[r²SCAN] GaInBa₂O₅ in Cm, (001) plane strained biaxially by +1%: longest Ga bond length in the first coordination shell = 2.152 Å, strain perpendicular to the (001) plane = -1.186 %